Calculated properties

When monoclinic Na₂Fe₅O₈ in P2/m is calculated with r2SCAN, the conventional cell volume is 157.7 Å³ and the number of atoms in the cell is 15.

We ran r2SCAN on monoclinic Ba₈Rh₂Au₃ in C2/m and found that its volume of the unit cell is 1108 Å³ and its number of atoms in the cell is 26.

We ran r2SCAN on tetragonal SrEuAs in I4/mmm and found that its unit cell volume (12 atoms) is 365.8 Å³ and its volume per atom is 30.48 Å³.

We ran r2SCAN on tetragonal Pt₂NiIn in I4/mmm and found that its volume of the unit cell is 122.1 Å³ and its number of atoms in the cell is 8.

We ran r2SCAN on SrCu3Ge2 in C2/m and found that its cell volume is 423.7 Å³ and its number of formula units Z is 4.

We ran r2SCAN on tetragonal FeZn₃Te₄ in P4̄2m and found that its unit cell volume is 228.9 Å³, its number of formula units Z is 1 and its volume per atom is 28.61 Å³.

We ran PBEsol on monoclinic LuScTa₂O₈ in P2 and found that its unit cell volume (Z = 1) is 142.7 Å³.

We ran r2SCAN on cubic Tm₆TlIn in Fm3̄m and found that its unit cell volume is 863.0 Å³ and its number of atoms in the cell is 32.